Calculated properties

Q: What does DFT (r2SCAN) give for BaSr3In3 (R-3m)?
A: The interband ε_2 at 0.5 eV is 79, the interband ε_2 at 0.75 eV is 36, the interband ε_2 at 1 eV is 19, the interband ε_2 at 1.25 eV is 12, the interband ε_2 at 1.5 eV is 11 and the interband ε_2 at 2 eV is 7.9.

Q: What does r²SCAN+rVV10 give for C18H28N2O2 (P-1)?
A: The energy above the convex hull is 120 meV atom⁻¹, the energy of cohesion is 4.57 eV/atom and the mass per unit volume is 1.30 g cm⁻³.

Q: What does DFT (r2SCAN) give for PdAg2Au3 (Fddd)?
A: The free-carrier plasma energy without interband screening is 6.61 eV, the minimum unscreened plasma energy over polarizations is 6.15 eV, the quasi-static Q_LSPR (−ε_1/ε_2) at 633 nm is 0.81, the solar absorptance of an opaque sample is 28 %, the luminous transmittance of a 10 nm thick film is 38 % and the width of the hyperbolic region is 0.00 eV.

Q: What does DFT-LDA give for the HfNi2As2 (11-20) surface (P-3m1) (5.9 Å film)?
A: The electron work function is 4.9 eV.

Q: What does DFT (r2SCAN) give for F on O's site next to Sc on Hf's site in HfO2 (Pca21)?
A: The ε(0/+) − E_v is -0.13 eV and the ε(2-/0) − E_v is 4.82 eV.

Q: What does DFT (r2SCAN) give for MgIrIn (P42/mmc)?
A: The Ir 5d projected DOS at the Fermi level (states/eV per Ir atom) is 0.38, the In 5s projected DOS at the Fermi level (states/eV per In atom) is 0.060 and the In 5p projected DOS at the Fermi level (states/eV per In atom) is 0.34.

Task: estimate the r²SCAN+rVV10 result for NiAl(110) bonded to AlF3(11−20).
Answer: equilibrium interface separation d_eq 2.02 Å

Task: estimate the DFT (r2SCAN) result for CuAl2-type Ta2Ni (I4/mcm) (-2% biaxial strain in the (100) plane).
Answer: min. optical phonon freq. at Γ (imag. as negative) 84.17 cm⁻¹

Q: What does DFT (r2SCAN) give for CsMoO2(NO3)3 (C2) (remark: signs depend on the cell's orientation)?
A: The d16 (SHG) is 1.26 pm/V, the d22 (SHG) is 0.82 pm/V, the d23 (SHG) is 0.52 pm/V and the d14 (SHG) is 0.04 pm/V.

Q: What does DFT (r2SCAN) give for Zr6Rh2N (P21/c)?
A: The calculated energy gap is 0.0 eV.

Task: estimate the r²SCAN with spin–orbit coupling result for hole-type charge carriers in AlSiS (R-3m) (remark: The undoped crystal's own electrons and holes change the coefficient by 10 μV/K or more up to 10¹⁸ per cm³ at 900 K, and the second set's often at heavier doping and lower temperature too. Those values hang on the gap, and on giving electrons and holes the same relaxation time. r2SCAN usually makes a gap too narrow. HSE06 gives these bands a gap of 1.47 eV).
Answer: S at carrier concentration 1e+18 cm⁻³ and T = 900 K 590 uV/K, S at carrier concentration 1e+19 cm⁻³ and T = 900 K 422 uV/K, S at carrier concentration 1e+20 cm⁻³ and T = 900 K 224 uV/K and S at carrier concentration 1e+21 cm⁻³ and T = 900 K 54 uV/K

Task: estimate the DD-RSH-CAM result for a Nb antisite on the Cu site in sulvanite Cu3NbS4.
Answer: ε(+/2+) − E_v 0.23 eV, E_c − ε(+/2+) 3.00 eV, ε(0/+) − E_v 1.43 eV, E_c − ε(0/+) 1.79 eV, ε(-/0) − E_v 2.65 eV and E_c − ε(-/0) 0.58 eV

Task: estimate the DFT (PBEsol) result for Sr2LaNbO6 (Fm-3m).
Answer: total-energy difference E − E_R-3 133.0 meV atom⁻¹

Q: What does r²SCAN+U give for the CaNiAs2O7 (12-2) surface (P21/c)?
A: The valence band maximum below the vacuum level is 7.4 eV.

Q: What does DFT (r2SCAN) give for a Ga-on-Ge substitution in Nb2BGe (P63/mmc) (1 in 8)?
A: The density of states within about 0.4 eV of the Fermi energy is 0.433 states/eV per atom.

Task: estimate the r²SCAN+rVV10 result for C5H8LiNO4 (P212121).
Answer: electric field gradient (EFG) V_zz at lithium nuclei -0.068 ×10²¹ V/m², electric field gradient asymmetry η at the lithium nucleus 0.76, Li NQCC (absolute value) 0.066 MHz, highest ν_NQR(Li) 0.036 MHz, electric field gradient (EFG) V_zz at nitrogen nuclei -6.41 ×10²¹ V/m² and electric field gradient asymmetry η at the nitrogen nucleus 0.36

Task: estimate the DFT (r2SCAN) result for ZrNbAs (Pnma).
Answer: Nb NQCC (absolute value) 40.4 MHz, highest ν_NQR(Nb) 6.67 MHz, electric field gradient (EFG) V_zz at arsenic nuclei 4.28 ×10²¹ V/m², electric field gradient asymmetry η at the arsenic nucleus 0.19, As NQCC (absolute value) 32.2 MHz and highest ν_NQR(As) 16.2 MHz

Q: What does DFT (r2SCAN) give for YPd2O4 (I41/a)?
A: The rms displacement of Y along c at 298 K is 0.067 Å, the Y RMS displacement ⊥ c at 298 K is 0.072 Å, the rms displacement of Pd along c at 298 K is 0.055 Å, the Pd RMS displacement ⊥ c at 298 K is 0.070 Å, the rms displacement of O along c at 298 K is 0.068 Å and the O RMS displacement ⊥ c at 298 K is 0.081 Å.

Task: estimate the r²SCAN+rVV10 result for TlSrSeBr (R3m).
Answer: DOS effective mass m_d* of the conduction band 0.40 mₑ, effective density of states in the conduction band at 300 K 6.3e+18 cm^-3, energy separation between the two lowest conduction bands 1.97 eV, effective mass (holes) 0.85 mₑ, hole DOS mass m_dh 0.94 mₑ and valence-band effective DOS at 300 K 2.3e+19 cm^-3

Task: estimate the r²SCAN+U result for KPuVCl6 (P-31c).
Answer: unsigned on-site spin magnetic moment (Pu, w/ SOC) 4.56 μB and unsigned on-site spin magnetic moment (V, w/ SOC) 2.51 μB

Q: What does DFT (r2SCAN) give for AcH2 (Fm-3m)?
A: The bulk modulus K is 57 GPa.

Task: estimate the hybrid DFT (HSE06) result for Ti vacancy in Mg2TiO4 (P4122) (remark: further charges may be stable).
Answer: ε(4-/3-) − E_v 3.17 eV and E_c − ε(4-/3-) 2.07 eV

Q: What does DFT (r2SCAN) give for CaAuInAl (Cmc21)?
A: The interband ε_2 at 3 eV is 15 and the interband ε_2 at 5 eV is 4.5.

Q: What does DFT (r2SCAN) give for Mn3FeCo4 (P4/mmm)?
A: The stiffness matrix element C11 is 329 GPa, the stiffness matrix element C12 is 145 GPa, the stiffness matrix element C13 is 143 GPa, the stiffness matrix element C33 is 321 GPa, the stiffness matrix element C44 is 141 GPa and the stiffness matrix element C66 is 136 GPa.